First-principles data

intermetallic Pd3CuAl4 [R3, rhombohedral] | r2SCAN meta-GGA | absorption cross section per particle volume (C_abs/V) for a small sphere immersed in water, 400 to 700 nm 13 μm²/μm³ | absorption cross section per particle volume (C_abs/V) for a small sphere immersed in water, 700 to 1350 nm 5.4 μm²/μm³
intermetallic UZrRh6 [P4/mmm, tetragonal] | r2SCAN meta-GGA | absorption cross section per particle volume (C_abs/V) for a small sphere immersed in water, 400 to 700 nm 8.7 μm²/μm³ | absorption cross section per particle volume (C_abs/V) for a small sphere immersed in water, 700 to 1350 nm 3.8 μm²/μm³
titanium tungsten phosphide TiWP2 [Imm2, orthorhombic] | r2SCAN meta-GGA | absorption cross section per particle volume (C_abs/V) for a small sphere immersed in water, 400 to 700 nm 11 μm²/μm³ | absorption cross section per particle volume (C_abs/V) for a small sphere immersed in water, 700 to 1350 nm 3.8 μm²/μm³
Co2CuGa3 [P4/mmm] | r2SCAN meta-GGA | absorption cross section per particle volume (C_abs/V) for a small sphere immersed in water, 400 to 700 nm 16 μm²/μm³ | absorption cross section per particle volume (C_abs/V) for a small sphere immersed in water, 700 to 1350 nm 6.3 μm²/μm³
lanthanum tin oxide La4Sn2O [I4/mmm, tetragonal] | r2SCAN meta-GGA | absorption cross section per particle volume (C_abs/V) for a small sphere immersed in water, 400 to 700 nm 17 μm²/μm³ | absorption cross section per particle volume (C_abs/V) for a small sphere immersed in water, 700 to 1350 nm 6.6 μm²/μm³
intermetallic LaY2Ni2 [C2/c, monoclinic] | r2SCAN meta-GGA | absorption cross section per particle volume (C_abs/V) for a small sphere immersed in water, 400 to 700 nm 16 μm²/μm³ | absorption cross section per particle volume (C_abs/V) for a small sphere immersed in water, 700 to 1350 nm 5.3 μm²/μm³
intermetallic V2Ni5Ir2 [P-1, triclinic] | r2SCAN meta-GGA | absorption cross section per particle volume (C_abs/V) for a small sphere immersed in water, 400 to 700 nm 7.9 μm²/μm³ | absorption cross section per particle volume (C_abs/V) for a small sphere immersed in water, 700 to 1350 nm 3.0 μm²/μm³
Y2Ni4InSi3 [P-4m2] | r2SCAN meta-GGA | absorption cross section per particle volume (C_abs/V) for a small sphere immersed in water, 400 to 700 nm 22 μm²/μm³ | absorption cross section per particle volume (C_abs/V) for a small sphere immersed in water, 700 to 1350 nm 8.0 μm²/μm³
intermetallic Sr3LaZn4 [P4/mmm, tetragonal] | r2SCAN meta-GGA | absorption cross section per particle volume (C_abs/V) for a small sphere immersed in water, 400 to 700 nm 31 μm²/μm³ | absorption cross section per particle volume (C_abs/V) for a small sphere immersed in water, 700 to 1350 nm 6.5 μm²/μm³
indium sulfide In2S [P31m, trigonal] | r2SCAN+rVV10 | absorption cross section per particle volume (C_abs/V) for a small sphere immersed in water, 400 to 700 nm 14 μm²/μm³ | absorption cross section per particle volume (C_abs/V) for a small sphere immersed in water, 700 to 1350 nm 4.4 μm²/μm³
intermetallic Mg2PdAl6 [P-3m1, trigonal] | r2SCAN meta-GGA | absorption cross section per particle volume (C_abs/V) for a small sphere immersed in water, 400 to 700 nm 8.9 μm²/μm³ | absorption cross section per particle volume (C_abs/V) for a small sphere immersed in water, 700 to 1350 nm 2.8 μm²/μm³
Sc6Rh2Ga [Immm] | r2SCAN meta-GGA | absorption cross section per particle volume (C_abs/V) for a small sphere immersed in water, 400 to 700 nm 17 μm²/μm³ | absorption cross section per particle volume (C_abs/V) for a small sphere immersed in water, 700 to 1350 nm 5.0 μm²/μm³
SrNi2Cu3 [P6/mmm] | r2SCAN meta-GGA | absorption cross section per particle volume (C_abs/V) for a small sphere immersed in water, 400 to 700 nm 17 μm²/μm³ | absorption cross section per particle volume (C_abs/V) for a small sphere immersed in water, 700 to 1350 nm 6.0 μm²/μm³
intermetallic Ti2MnAu [P4/mmm, tetragonal] | r2SCAN meta-GGA | absorption cross section per particle volume (C_abs/V) for a small sphere immersed in water, 400 to 700 nm 17 μm²/μm³ | absorption cross section per particle volume (C_abs/V) for a small sphere immersed in water, 700 to 1350 nm 5.2 μm²/μm³
intermetallic Mg2Ag7Al2 [Imm2, orthorhombic] | r2SCAN meta-GGA | absorption cross section per particle volume (C_abs/V) for a small sphere immersed in water, 400 to 700 nm 13 μm²/μm³ | absorption cross section per particle volume (C_abs/V) for a small sphere immersed in water, 700 to 1350 nm 3.8 μm²/μm³
intermetallic Y5Sc4In4 [I4/m, tetragonal] | r2SCAN meta-GGA | absorption cross section per particle volume (C_abs/V) for a small sphere immersed in water, 400 to 700 nm 24 μm²/μm³ | absorption cross section per particle volume (C_abs/V) for a small sphere immersed in water, 700 to 1350 nm 5.5 μm²/μm³
intermetallic FeNi2Rh [I-4m2, tetragonal] | r2SCAN meta-GGA | absorption cross section per particle volume (C_abs/V) for a small sphere immersed in water, 400 to 700 nm 10 μm²/μm³ | absorption cross section per particle volume (C_abs/V) for a small sphere immersed in water, 700 to 1350 nm 4.0 μm²/μm³
manganese iron tin nitride MnFe2SnN [P4/mmm, tetragonal] | r2SCAN meta-GGA | absorption cross section per particle volume (C_abs/V) for a small sphere immersed in water, 400 to 700 nm 15 μm²/μm³ | absorption cross section per particle volume (C_abs/V) for a small sphere immersed in water, 700 to 1350 nm 4.9 μm²/μm³
Y3Mg3PdCuAu [P-6] | r2SCAN meta-GGA | absorption cross section per particle volume (C_abs/V) for a small sphere immersed in water, 400 to 700 nm 24 μm²/μm³ | absorption cross section per particle volume (C_abs/V) for a small sphere immersed in water, 700 to 1350 nm 5.6 μm²/μm³
PdPtZn2 [Fm-3m] | r2SCAN meta-GGA | absorption cross section per particle volume (C_abs/V) for a small sphere immersed in water, 400 to 700 nm 25 μm²/μm³ | absorption cross section per particle volume (C_abs/V) for a small sphere immersed in water, 700 to 1350 nm 4.8 μm²/μm³
intermetallic Sc6PdSn2 [P-62m, hexagonal] | r2SCAN meta-GGA | absorption cross section per particle volume (C_abs/V) for a small sphere immersed in water, 400 to 700 nm 18 μm²/μm³ | absorption cross section per particle volume (C_abs/V) for a small sphere immersed in water, 700 to 1350 nm 7.0 μm²/μm³
tin telluride SnTe [Cmcm, orthorhombic] | r2SCAN+rVV10 | absorption cross section per particle volume (C_abs/V) for a small sphere immersed in water, 400 to 700 nm 7.4 μm²/μm³ | absorption cross section per particle volume (C_abs/V) for a small sphere immersed in water, 700 to 1350 nm 1.4 μm²/μm³
copper gold silicide Cu6AuSi [P-6m2, hexagonal] | r2SCAN meta-GGA | absorption cross section per particle volume (C_abs/V) for a small sphere immersed in water, 400 to 700 nm 19 μm²/μm³ | absorption cross section per particle volume (C_abs/V) for a small sphere immersed in water, 700 to 1350 nm 2.5 μm²/μm³
intermetallic Ba2PdZn6Al [R-3m, rhombohedral] | r2SCAN meta-GGA | absorption cross section per particle volume (C_abs/V) for a small sphere immersed in water, 400 to 700 nm 19 μm²/μm³ | absorption cross section per particle volume (C_abs/V) for a small sphere immersed in water, 700 to 1350 nm 4.6 μm²/μm³
Ni2AuAl3 [P4/mmm] | r2SCAN meta-GGA | absorption cross section per particle volume (C_abs/V) for a small sphere immersed in water, 400 to 700 nm 17 μm²/μm³ | absorption cross section per particle volume (C_abs/V) for a small sphere immersed in water, 700 to 1350 nm 7.4 μm²/μm³
lanthanum rhodium tin germanide LaRh2SnGe [P4/nmm, tetragonal] | r2SCAN meta-GGA | absorption cross section per particle volume (C_abs/V) for a small sphere immersed in water, 400 to 700 nm 19 μm²/μm³ | absorption cross section per particle volume (C_abs/V) for a small sphere immersed in water, 700 to 1350 nm 6.3 μm²/μm³
Ti5Si3O [P63/mcm, hexagonal] | r2SCAN meta-GGA | absorption cross section per particle volume (C_abs/V) for a small sphere immersed in water, 400 to 700 nm 14 μm²/μm³ | absorption cross section per particle volume (C_abs/V) for a small sphere immersed in water, 700 to 1350 nm 5.1 μm²/μm³
intermetallic MgAg6In [Amm2, orthorhombic] | r2SCAN meta-GGA | absorption cross section per particle volume (C_abs/V) for a small sphere immersed in water, 400 to 700 nm 24 μm²/μm³ | absorption cross section per particle volume (C_abs/V) for a small sphere immersed in water, 700 to 1350 nm 1.3 μm²/μm³
intermetallic Mg3Rh4Zn [R-3m, rhombohedral] | r2SCAN meta-GGA | absorption cross section per particle volume (C_abs/V) for a small sphere immersed in water, 400 to 700 nm 24 μm²/μm³ | absorption cross section per particle volume (C_abs/V) for a small sphere immersed in water, 700 to 1350 nm 5.2 μm²/μm³
intermetallic Sr3Pd7Zn2 [R-3m, rhombohedral] | r2SCAN meta-GGA | absorption cross section per particle volume (C_abs/V) for a small sphere immersed in water, 400 to 700 nm 19 μm²/μm³ | absorption cross section per particle volume (C_abs/V) for a small sphere immersed in water, 700 to 1350 nm 5.2 μm²/μm³
scandium sulfide ScS [P63/mmc, hexagonal] | r2SCAN meta-GGA | absorption cross section per particle volume (C_abs/V) for a small sphere immersed in water, 400 to 700 nm 48 μm²/μm³ | absorption cross section per particle volume (C_abs/V) for a small sphere immersed in water, 700 to 1350 nm 5.9 μm²/μm³
Rh6Ga5Si [Immm] | r2SCAN meta-GGA | absorption cross section per particle volume (C_abs/V) for a small sphere immersed in water, 400 to 700 nm 16 μm²/μm³ | absorption cross section per particle volume (C_abs/V) for a small sphere immersed in water, 700 to 1350 nm 6.7 μm²/μm³